Q: What does DFT-r2SCAN give for Lu2NbVO8 (I-4m2)?
A: The unit-cell volume (24 atoms) is 323.2 Å³.

Q: What does AM05 give for MgLa4Ga (P4/mmm)?
A: The unit-cell volume is 178.6 Å³ and the number of formula units Z is 1.

Q: What does SCAN+rVV10 give for MgLaAg2 (R-3m)?
A: The unit-cell volume (hexagonal axes, 12 atoms) is 281.6 Å³ and the volume per atom is 23.47 Å³.

Task: estimate the SG4 result for ZnCdHg3STe4 (Cm).
Answer: unit-cell volume 621.6 Å³ and number of formula units Z 2

Q: What does DFT (LDA) give for BaCaNi (P21/m)?
A: The unit-cell volume is 186.2 Å³ and the number of atoms in the cell is 6.

Q: What does DFT-PBEsol give for AlGa2P2Sb (Imm2)?
A: The unit-cell volume (12 atoms) is 274.0 Å³ and the volume per atom is 22.83 Å³.

Task: estimate the DFT-r2SCAN result for TlPbGaBr6 (P3).
Answer: unit-cell volume (Z = 1) 293.8 Å³

Task: estimate the DFT-HSE06 result for HfMn2O3 (P-62c).
Answer: unit-cell volume 140.5 Å³ and number of atoms in the cell 12

Q: What does WC give for Rb3TaTeSePo2 (Cm)?
A: The unit-cell volume is 653.6 Å³ and the number of atoms in the cell is 16.

Q: What does DFT-PBEsol give for ordered Sn0.25Si0.25Ge0.5 (Pmn21)?
A: The unit-cell volume (8 atoms) is 196.7 Å³ and the volume per atom is 24.59 Å³.

Task: estimate the DFT-r2SCAN result for Fe6Ga (C2/m).
Answer: unit-cell volume 166.9 Å³ and number of atoms in the cell 14

Task: estimate the PBE+D3 result for cubic magnesium germanide.
Answer: unit-cell volume (Z = 4) 254.8 Å³

Q: What does rev-vdW-DF2 give for VSeSN3Cl2 (P-1)?
A: The unit-cell volume (16 atoms) is 300.3 Å³.

Q: What does DFT-r2SCAN give for TlVMo3S8 (R-3m)?
A: The unit-cell volume (hexagonal axes, Z = 6) is 1760 Å³ and the volume per atom is 22.56 Å³.

Task: estimate the r2SCAN+U result for Cs2FeF5 (P4/mmm).
Answer: unit-cell volume 175.3 Å³, number of formula units Z 1 and volume per atom 21.91 Å³

Q: What does DFT-PBEsol give for Mg3S2Te (P31m)?
A: The unit-cell volume (12 atoms) is 308.2 Å³.